Calculated properties

We ran PET-OMAD-S (machine-learned potential) on Zr8CuRuRh2 (I4/mmm, tetragonal) and found that its volume of the conventional unit cell (Z = 2) is 446.4 Å³ and its volume per atom is 18.60 Å³.
We ran MS2 on PdTe (Fm-3m) and found that its unit-cell volume is 166.1 Å³ and its number of atoms in the cell is 8.